Within r2SCAN, CuScSnSeS2 [Cmcm] is found to have a zz component of the S electric-field-gradient tensor in its principal axis system of 2.50 ×10²¹ V/m², an EFG asymmetry parameter η at the S site of 0.34, a magnitude of the S quadrupole coupling constant of 4.20 MHz and a highest ν_NQR(S) of 2.14 MHz.